At the r2SCAN+rVV10 level, AuLa4PTe2 (P2/m, No. 10) shows an interband contribution to ε2 at 3 eV of 5.9 and an interband contribution to ε2 at 5 eV of 8.3.
At the r2SCAN meta-GGA level, CaCu6Ge2 (P4/mmm) shows a number of electrons in occupied 3d states per Cu atom of 9.8, a mean energy of the filled copper 3d states measured from the Fermi level of -3.13 eV, a number of electrons in occupied 4s states per Ge atom of 1.5, a mean energy of the filled germanium 4s states measured from the Fermi level of -9.06 eV, a number of electrons in occupied 4p states per Ge atom of 3.6 and a mean energy of the filled germanium 4p states measured from the Fermi level of -3.28 eV.
According to r2SCAN meta-GGA, Sr2NiIr3Ga4 (P-4m2) has an unscreened free-carrier plasma energy ħω_p of 3.60 eV, a minimum unscreened ħω_p over polarizations of 3.07 eV, a lowest plasmon excitation energy of 13.59 eV, a localized surface plasmon resonance quality factor −ε1/ε2 at 633 nm of 0.30, a percentage of solar radiation absorbed by an opaque slab of 38 % and a visible transmittance T_vis at a film thickness of 10 nm of 25 %.
According to WC, RuCd11Te12 (C2, No. 5) has a maximum local spin moment of 1.294 μ_B.
At the r2SCAN meta-GGA level, Ti3MoNi (Cmcm) shows an elastic shear modulus of 71.7 GPa, a tensile modulus of 187 GPa, a Poisson ratio of 0.30, a ρ_calc of 6.66 g/cc, a B of 159 GPa and a universal elastic anisotropy index of 0.14.
According to r2SCAN meta-GGA, CoCu2Ba2O2S2 (105) (I4/mmm, No. 139) (terminated by half a plane of O over Cu) has an occupied surface-state energy referenced to the valence band top of 0.30 eV, an unoccupied surface-state position below the conduction band edge of 0.10 eV and a direction-averaged surface stress (tensile positive) of 0.3 N/m.
At the r2SCAN meta-GGA level, Ni2PdHfGe2 (P4mm, No. 99) ((001) biaxial strain, ε = +1%) shows an intrinsic resistivity at 300 K of 67.4 μΩ cm.
According to r2SCAN+rVV10 and r2SCAN, CdSe (P63mc, No. 186) (remark: signs depend on the cell's orientation) has a d15 coefficient of -11.2 pC/N, a d31 coefficient of -3.5 pC/N and a d33 coefficient of 6.8 pC/N.
According to r2SCAN+rVV10 with HSE06 band edges, N on Se's site in Cd3BeSe4 (P-43m) (in the growth that favours it most) (remark: further charges may be stable) has a formation energy ΔEf with the Fermi level at the center of the bandgap of 3.03 eV.
According to BEEF-vdW, Sn6Co6Ti (10-11) (P6/mmm, No. 191) (12.0 Å thick film) (remark: doubtful) has a work function φ of 4.66 eV.
At the r2SCAN with HSE06 band edges level, dysprosium incorporated on the calcium sublattice in beta-CaB4O7 (remark: further charges may be stable) shows a zero-phonon transition energy for hole capture by the q = -2 defect of 7.67 eV, a structural relaxation energy after a defect of charge -2 captures a hole of 0.92 eV, a ⟨ħω⟩ (h⁺ capture, initial q = -2) of 104 meV, a peak photon energy emitted if hole capture by the -2 charge state is radiative of 6.75 eV and an emission FWHM at 300 K for hole capture in charge state -2 of 0.74 eV.
At the MACE-MPA-0 (machine-learned potential) level, NbCaO3 (R3c, No. 161) (remark: without LO-TO splitting) shows a highest phonon wavenumber at q = 0 (without LO–TO splitting) of 606 1/cm.
According to AM05, Bi4Sr4Rb3K (I4mm, No. 107) ((001) biaxial strain, ε = +2.4%) has a calculated minimum direct energy gap of 0.708 eV.
According to LAK, Sr2ScNbO6 (Fm-3m) has a me* of 0.67 m₀.
At the r2SCAN with HSE06 band edges level, germanium incorporated on the arsenic sublattice in MgAs2 (I4122, No. 98) shows a ZPL energy for electron capture by the 0 charge state of 0.86 eV, a structural relaxation energy after a defect of charge 0 captures an electron of 0.35 eV, a mean phonon energy of the q → q − 1 electron-capture transition with q = 0 of 21 meV, a lower bound on the electron–phonon coupling strength (Huang–Rhys S) for electron capture at defect charge 0 of 16.4, a classical energy barrier to non-radiative electron capture by the defect in charge state 0 of 0.19 eV and a free-to-bound emission peak (radiative electron capture, initial q = 0) of 0.52 eV.
According to r2SCAN+rVV10, Tl4UPu3S8 (R-3m) has a magnetic moment of 1.12 μ_B/atom.
At the r2SCAN meta-GGA level, GeNb2O6 (R3m, No. 160) shows an average Ge vibrational frequency ωav of 151 1/cm, an average Nb vibrational frequency ωav of 248 1/cm and an average O vibrational frequency ωav of 413 1/cm.
At the r2SCAN+rVV10 level, CrMgKTe3 (P21/m, No. 11) shows a net magnetization of 0.19 T.
According to r2SCAN+rVV10, δ-NbN(100) covered by tetragonal HfO2(001) (distorted by relaxation) (remark: this method missed its lab check) has an out-of-plane static permittivity of the film's bulk crystal of 16.9 and a bulk high-frequency dielectric constant of the film material along the film normal of 4.48.
According to r2SCAN meta-GGA, CuPd3La2As4 (P-4m2, No. 115) has a PDOS(EF) of lanthanum 5d orbitals per eV per atom of La of 0.30, a PDOS(EF) of lanthanum 4f orbitals per eV per atom of La of 0.094, a PDOS(EF) of palladium 4d orbitals per eV per atom of Pd of 0.24, a PDOS(EF) of copper 3d orbitals per eV per atom of Cu of 0.11, a PDOS(EF) of arsenic 4s orbitals per eV per atom of As of 0.027 and a PDOS(EF) of arsenic 4p orbitals per eV per atom of As of 0.29.
According to r2SCAN+rVV10, GaBr2F (Pnna) has an E_hull of 60 meV per atom, an E_coh of 3.25 eV/atom and a ρ_calc of 3.63 g/cc.
According to r2SCAN+U, UNiBa2O6 (Fm-3m, No. 225) has an E_hull of 0.0 meV per atom and a ρ_calc of 7.61 g/cc.
According to r2SCAN+rVV10, RbCaNpBr6 (P-31c) has a dNN(Ca–Br) of 2.88 angstrom, a dNN(Np–Br) of 2.90 angstrom and a dNN(Rb–Br) of 3.38 angstrom.
According to HSE06 hybrid DFT, samarium incorporated on the calcium sublattice in TiCa4N4 (P-1, No. 2) (Wyckoff 2i, at 0.27 0.52 0.93 in direct coordinates) (remark: 4f levels left out) has a charge-state transition level (+1/0) referenced to the VBM of 2.39 eV and a charge-state transition level (+1/0) under the CBM of 0.09 eV.